Computed values

compound  symmetry  theory  energy above the ground-state hull [meV per atom]  cohesive energy [eV atom⁻¹]  DOS at EF [per eV per atom]  bare Sommerfeld coefficient [mJ/(mol K²)]  theoretical density [g/cm3]  energy of formation including the spin-orbit interaction [eV atom⁻¹]
Pd1 Sb2 Sr6  P6̄2m  r²SCAN+rVV10  79  3.21  0.40  8.46  4.55  -0.795
Br3 La6 Ni1 Os2  C2/m  r²SCAN+rVV10  0.0  5.31  0.37  10.4  7.25  -0.960